{"formula": "RhNiP", "sg": "P-62m", "xc": "PBEsol+DMFT", "Sommerfeld coefficient γ [mJ/(mol K²)]": 3.750}